First-principles data

Tl₃InSc₄O₈ (space group Pm) by HSE => volume of the conventional unit cell (16 atoms) 288.4 Å³
half-Heusler LuPdSb by r2SCAN+rVV10 => volume of the conventional unit cell (Z = 4) 269.0 Å³, volume per atom 22.42 Å³
BaCuBSe₃ (space group C2/m) by PET-OMat-S (machine-learned potential) => volume of the conventional unit cell (Z = 4) 619.7 Å³
Cd₆S₄TeSe (space group R3) by GGA-PBEsol => volume of the conventional unit cell (hexagonal axes, Z = 3) 955.5 Å³
NiZnInAs (space group P3m1) by GGA-PBE => volume of the conventional unit cell (4 atoms) 72.54 Å³, volume per atom 18.13 Å³
Sr₃PbO₄ (space group Pm3̄m) by SevenNet-0 (machine-learned potential) => volume of the conventional unit cell (8 atoms) 142.8 Å³
LaAsS (space group Pnma) by r2SCAN+D4 => volume of the conventional unit cell 285.4 Å³, number of atoms in the cell 12
rock-salt KCl (space group Fm-3m) by r2SCAN+rVV10 => volume of the conventional unit cell (Z = 4) 242.3 Å³, volume per atom 30.29 Å³
CsKPdI2Cl2 (space group P2/m) by TM => volume of the conventional unit cell (7 atoms) 250.7 Å³
BaSrAu₂ (space group P4/mmm) by r²SCAN => volume of the conventional unit cell 118.4 Å³, number of formula units Z 1
Ba3Ni3ReO12 (space group Cm) by r2SCAN+U => volume of the conventional unit cell 502.0 Å³, number of atoms in the cell 38
Ra₂AgF₈ (space group Immm) by r²SCAN => volume of the conventional unit cell 356.4 Å³, number of atoms in the cell 22
Ag₄CuNCl₂ (space group Immm) by r2SCAN+SOC => volume of the conventional unit cell (16 atoms) 315.5 Å³, volume per atom 19.72 Å³
Y₃O₅ (space group P6₃/mcm) by r²SCAN => volume of the conventional unit cell 195.0 Å³, number of atoms in the cell 16, volume per atom 12.19 Å³
BaSrTaMoO₆ (space group F4̄3m) by r2SCAN+rVV10 => volume of the conventional unit cell (Z = 4) 534.0 Å³, volume per atom 13.35 Å³
PuSe (space group Pm-3m) by r²SCAN => volume of the conventional unit cell (Z = 1) 46.45 Å³, volume per atom 23.22 Å³
PtCu3Ag2 (space group P-3m1) by MACE-MPA-0 (machine-learned potential) => volume of the conventional unit cell 88.53 Å³, number of atoms in the cell 6
HfNiSi2 (space group Pmm2) by PET-OMat-S (machine-learned potential) => volume of the conventional unit cell 239.1 Å³, number of formula units Z 4
Ag₂In₄AsPTe₄ (space group C222) by PET-OMAD-S (machine-learned potential) => volume of the conventional unit cell 740.7 Å³, number of formula units Z 2
tetragonal dimolybdenum boride (space group I4/mcm) by r²SCAN => volume of the conventional unit cell 146.2 Å³, number of atoms in the cell 12
InAlSb₂ (space group I4̄2d) by GGA-PBEsol => volume of the conventional unit cell 508.8 Å³, number of formula units Z 4
Fe₄C (space group Pm3̄m) by LDA => volume of the conventional unit cell (Z = 1) 48.44 Å³
Au₂SeCl₂ (space group P1̄) by r2SCAN+D3(BJ) => volume of the conventional unit cell 233.5 Å³, number of formula units Z 2, volume per atom 23.35 Å³
RbLuF₄ (space group R3̄m) by GGA-PBEsol => volume of the conventional unit cell (hexagonal axes, Z = 3) 292.9 Å³, volume per atom 16.27 Å³
BaSrZr₂O₆ (space group Fm3̄m) by MACE-MPA-0+D3(BJ) (machine-learned potential) => volume of the conventional unit cell (40 atoms) 594.4 Å³
Cd5S3Se2 (space group Cm) by GGA-PBE => volume of the conventional unit cell 548.8 Å³, number of atoms in the cell 20
MgHg2S3 (space group P3m1) by AM05 => volume of the conventional unit cell (12 atoms) 297.0 Å³
Co₃Ag (space group P6̄m2) by EAM (force field) => volume of the conventional unit cell 51.14 Å³, number of formula units Z 1, volume per atom 12.78 Å³
LaNiBi₂ (space group P4/nmm) by r²SCAN => volume of the conventional unit cell 210.8 Å³, number of formula units Z 2
BaMg5In2Te (space group I4/mmm) by r2SCAN+rVV10 => volume of the conventional unit cell (36 atoms) 995.0 Å³
CdZn₂Te₃ (space group P6₃mc) by MACE-MPA-0 (machine-learned potential) => volume of the conventional unit cell (12 atoms) 385.2 Å³, volume per atom 32.10 Å³
CuAu-ordered GaAlAs2 (space group P-4m2) by PBE+D3 => volume of the conventional unit cell 93.50 Å³, number of atoms in the cell 4